Formula, Symmetry, Theory, Result
Ba3NAs, P63/mmc, HSE06, volume of the conventional unit cell 306.0 Å³; number of formula units Z 2
LiNi2, Imma, r2SCAN, unit cell volume 127.5 Å³; number of atoms in the cell 12
Mo2SeS3, Pnma, r2SCAN, volume of the conventional unit cell 473.8 Å³; number of atoms in the cell 24; volume per atom 19.74 Å³
IrHfAs, P-62m, r2SCAN, cell volume V (9 atoms) 148.0 Å³; volume per atom 16.44 Å³
InBaRbTe3, Cmcm, PBE, volume of the unit cell 1084 Å³; number of formula units Z 4
H2TaNbO6, R3, PBEsol, unit cell volume (hexagonal axes) 267.2 Å³; number of formula units Z 3; volume per atom 8.908 Å³
Al3Co3Si4, Im-3m, r2SCAN, unit cell volume (Z = 4) 519.2 Å³
SnSi, F-43m, PET-MAD-S 1.6 (machine-learned potential), unit cell volume 219.2 Å³; number of atoms in the cell 8
Hg3STe2, P1, HSE06, cell volume V (12 atoms) 391.2 Å³
AuLiSb, P4/nmm, MACE-MPA-0 (machine-learned potential), unit-cell volume 138.5 Å³; number of formula units Z 2; volume per atom 23.08 Å³
YInN2, R-3m, PBEsol, "unit cell volume (hexagonal axes, 12 atoms) 160.7 Å³"
Zn3MgGe4As8, P1, HISS, volume of the unit cell (16 atoms) 365.5 Å³; volume per atom 22.84 Å³
Li3PO4, I-42m, SCAN+rVV10, volume of the conventional unit cell (Z = 2) 149.8 Å³; volume per atom 9.365 Å³
HfZr3Se8, P-3m1, r2SCAN+rVV10, cell volume V 306.3 Å³; number of atoms in the cell 12
PbKSb, P63/mmc, r2SCAN, volume of the unit cell (6 atoms) 196.1 Å³
AuPtSb2, P-3m1, HSE06, unit cell volume (Z = 1) 89.06 Å³; volume per atom 22.27 Å³
MgIr4Zn2Ga, P4/mmm, optPBE-vdW, unit cell volume (8 atoms) 115.4 Å³
MnPtO4, P2/m, r2SCAN, unit cell volume 60.00 Å³; number of atoms in the cell 6
PbO2, I4/m, HSE06, unit cell volume 417.6 Å³; number of formula units Z 8
AlInTe3, Cc, r2SCAN, unit cell volume 698.6 Å³; number of atoms in the cell 20
CsHI2, I4/mcm, HSE06, unit-cell volume (Z = 4) 704.5 Å³
Al11O15N, P1, r2SCAN, volume of the unit cell 247.9 Å³; number of atoms in the cell 27; volume per atom 9.180 Å³
VPb2O2F5, P-1, PBE+U, cell volume V 305.2 Å³; number of formula units Z 2
AlH2F, P4/mmm, PBE, conventional cell volume 42.53 Å³; number of atoms in the cell 4